stannite Cu2CdSnS4 in I-42m, neutral Cd vacancy, Cd-rich
functional: r2SCAN
unrelaxed formation energy E_f: 2.34 eV
change in total magnetic moment: 0.0 μ_B

Ag2GeSe2S in Cmc21, neutral Ag vacancy, Ag-rich
functional: r2SCAN+rVV10
unrelaxed formation energy E_f: 0.85 eV

Zn8TeSe7 in F-43m, Va_Zn⁰ defect, Wyckoff position 16e at (0.13, 0.13, 0.13), Zn-rich limit
functional: r2SCAN
unrelaxed formation energy E_f: 3.45 eV

Cu2Y2O5 in Pna2_1, Va_O⁰ defect, Wyckoff position 4a at (0.12, 0.35, 0.16), O-rich limit
functional: r2SCAN
unrelaxed formation energy E_f: 3.80 eV
change in total magnetic moment: 2 μ_B

GaFe6Si in P4/mmm, Va_Si⁰ defect, μ_Si at the Si-rich limit
functional: r2SCAN
remark: ends as Fe on Si's site beside a vacancy of Fe
unrelaxed formation energy E_f: 3.03 eV

TiCu4S4 in I-42m, Va_Ti⁰ defect, μ_Ti at the Ti-rich limit
functional: r2SCAN
unrelaxed formation energy E_f: 5.51 eV
change in total magnetic moment: 2 μ_B

Y3AlN in Pm-3m, neutral Al vacancy, Al-rich
functional: r2SCAN
unrelaxed formation energy E_f: 4.09 eV

In4IrBa in Pmma, Va_Ba⁰ defect, μ_Ba at the Ba-rich limit
functional: r2SCAN
unrelaxed formation energy E_f: 3.22 eV
change in total magnetic moment: 0.0 μ_B